Si by GGA-PBE → volume of the conventional unit cell 163.7 Å³, number of atoms in the cell 8
Pb8Cd2S5Te5 (space group Cm) by SevenNet-0 (machine-learned potential) → unit cell volume 1228 Å³, number of formula units Z 2
SrRu2As2 (space group I4/mmm) by GGA-PBEsol → cell volume V 191.1 Å³, number of formula units Z 2
Mg3Pd4In2 (space group P-3m1, #164) by r2SCAN meta-GGA → unit-cell volume 152.8 Å³, number of atoms in the cell 9
PrInTe2 (space group R-3m, #166) by r2SCAN+rVV10 → unit cell volume (hexagonal axes, Z = 3) 426.2 Å³
Zn4Se5O3 (space group P-43m, #215) by mBEEF → conventional cell volume 203.0 Å³, number of atoms in the cell 12, volume per atom 16.92 Å³
TiGeTe4 (space group P21212, #18) by HSE12+SOC → volume of the unit cell 344.5 Å³, number of atoms in the cell 12, volume per atom 28.71 Å³
Mn3GaN (space group Pm-3m, #221) by PET-OMat-S (machine-learned potential) → cell volume V 53.92 Å³, number of formula units Z 1, volume per atom 10.78 Å³
SrTa2Nb2O11 (space group Cm, #8) by HSE06 hybrid DFT → cell volume 503.4 Å³, number of formula units Z 2
CuBC4N4 (space group P-43m, #215) by r2SCAN meta-GGA → unit-cell volume 156.2 Å³, number of formula units Z 1, volume per atom 15.62 Å³
MgCdS2 (space group Pmc21, #26) by r2SCAN+D3(BJ)-ATM → cell volume V 189.6 Å³, number of formula units Z 2
Y4Sc3 (space group I4/mmm, #139) by PET-OMat-S (machine-learned potential) → unit cell volume 405.5 Å³, number of formula units Z 2